First-principles data

| compound | space group | method | result |
|---|---|---|---|
| hexagonal Mn₂P | - | r2SCAN | unit-cell volume 112.0 Å³; number of formula units Z 3 |
| orthorhombic Mg₂BiSbN₄ | Pmn2₁ | PBEsol | cell volume 241.0 Å³; number of atoms in the cell 16 |
| cubic Ba₂AlIO₆ | Fm3̄m | r2SCAN | cell volume (40 atoms) 538.0 Å³; volume per atom 13.45 Å³ |
| monoclinic C₆H₈Br₂Cl₄N₄Pd | C2/c | r²SCAN+rVV10 | cell volume 1485 Å³; number of formula units Z 4 |
| rhombohedral Tl₆WO₁₂ | R3̄ | PBEsol | cell volume (hexagonal axes) 775.0 Å³; number of formula units Z 3 |
| orthorhombic SrHfO₃ | Pnma | r2SCAN | cell volume (20 atoms) 273.0 Å³; volume per atom 13.65 Å³ |
| tetragonal Ta₃Pd₂ | I4/mmm | EAM (force field) | volume of the unit cell (Z = 2) 173.2 Å³ |
| CaTaO2N | Cc | r2SCAN | volume of the unit cell 242.2 Å³; number of formula units Z 4; volume per atom 12.11 Å³ |
| In2NSb | P3m1 | SevenNet-l3i5 (machine-learned potential) | volume of the conventional unit cell (8 atoms) 184.2 Å³ |
| rhombohedral Sc₄Rh₂Zn | R3̄m | r2SCAN | unit cell volume (hexagonal axes, Z = 3) 399.4 Å³ |
| Cr3FeB2 | Fmm2 | MACE-MPA-0 (machine-learned potential) | unit cell volume 220.1 Å³; number of formula units Z 4; volume per atom 9.171 Å³ |
| rhombohedral Cd₂AlAsS₂ | R3m | r²SCAN+rVV10 | conventional cell volume (hexagonal axes, Z = 3) 432.9 Å³ |
| Zn2Ge3Pb3O8 | P4mm | rev-vdW-DF2 | unit cell volume (Z = 1) 268.0 Å³; volume per atom 16.75 Å³ |
| rhombohedral Ba₂Ga₂H₉F | R3 | PBE | conventional cell volume (hexagonal axes, Z = 3) 577.1 Å³; volume per atom 13.74 Å³ |
| delafossite CuFeO₂ | R3̄m | HISS | cell volume V (hexagonal axes) 136.0 Å³; number of atoms in the cell 12; volume per atom 11.34 Å³ |
| trigonal In₃Ga₂BN₆ | P3m1 | PET-OMAD-S (machine-learned potential) | unit cell volume 150.2 Å³; number of formula units Z 1 |